C22H10Br2F4 in P-1 | r2SCAN+rVV10 | 11 component of the elastic stiffness tensor in Voigt notation 17.8 GPa | 12 component of the elastic stiffness tensor in Voigt notation 3.8 GPa | 13 component of the elastic stiffness tensor in Voigt notation 5.4 GPa | 22 component of the elastic stiffness tensor in Voigt notation 27.8 GPa | 23 component of the elastic stiffness tensor in Voigt notation 7.5 GPa | 33 component of the elastic stiffness tensor in Voigt notation 33.1 GPa
Ge4 In1 La4 Rh1 in C2/m | DFT (r2SCAN) | 44 component of the elastic stiffness tensor in Voigt notation 53.7 GPa | 55 component of the elastic stiffness tensor in Voigt notation 26.4 GPa | 66 component of the elastic stiffness tensor in Voigt notation 50.2 GPa | 15 component of the elastic stiffness tensor in Voigt notation -0.6 GPa | 25 component of the elastic stiffness tensor in Voigt notation 0.6 GPa | 35 component of the elastic stiffness tensor in Voigt notation -4.4 GPa
C13H18N4S in P-1 | r2SCAN+rVV10 | 24 component of the elastic stiffness tensor in Voigt notation -2.0 GPa | 25 component of the elastic stiffness tensor in Voigt notation -1.5 GPa | 26 component of the elastic stiffness tensor in Voigt notation -1.3 GPa | 34 component of the elastic stiffness tensor in Voigt notation -1.7 GPa | 35 component of the elastic stiffness tensor in Voigt notation -1.4 GPa | 36 component of the elastic stiffness tensor in Voigt notation -0.1 GPa
Ag1 F6 Mg1 Pd1 in C2/c | DFT (r2SCAN) | 46 component of the elastic stiffness tensor in Voigt notation 3.6 GPa
B4 Ir4 La1 in P42/n | DFT (r2SCAN) | 16 component of the elastic stiffness tensor in Voigt notation 19.7 GPa
Mn1 S2 Te1 in P2/m | r2SCAN+rVV10 | 44 component of the elastic stiffness tensor in Voigt notation 4.4 GPa | 55 component of the elastic stiffness tensor in Voigt notation 9.6 GPa | 66 component of the elastic stiffness tensor in Voigt notation 34.4 GPa | 15 component of the elastic stiffness tensor in Voigt notation 8.5 GPa | 25 component of the elastic stiffness tensor in Voigt notation -1.9 GPa | 35 component of the elastic stiffness tensor in Voigt notation 1.3 GPa
Sc2 Te1 in Immm | DFT (r2SCAN) | 11 component of the elastic stiffness tensor in Voigt notation 128 GPa | 12 component of the elastic stiffness tensor in Voigt notation 25.4 GPa | 13 component of the elastic stiffness tensor in Voigt notation 46.4 GPa | 22 component of the elastic stiffness tensor in Voigt notation 137 GPa | 23 component of the elastic stiffness tensor in Voigt notation 39.9 GPa | 33 component of the elastic stiffness tensor in Voigt notation 127 GPa
Mn1 Rh1 Sn4 in I422 | DFT (r2SCAN) | 11 component of the elastic stiffness tensor in Voigt notation 166 GPa | 12 component of the elastic stiffness tensor in Voigt notation 38.4 GPa | 13 component of the elastic stiffness tensor in Voigt notation 50.7 GPa | 33 component of the elastic stiffness tensor in Voigt notation 161 GPa | 44 component of the elastic stiffness tensor in Voigt notation 40.1 GPa | 66 component of the elastic stiffness tensor in Voigt notation 58.0 GPa